DFT results

Compound, Space group, Method, Total magnetic moment allowing for noncollinear order [μB per formula unit]
MnWN2, #160, "r²SCAN, by a search for non-collinear orders", 0.00
MnFe6In3GaTiO18, Pc, "r²SCAN+U, by a search for non-collinear orders", 0.46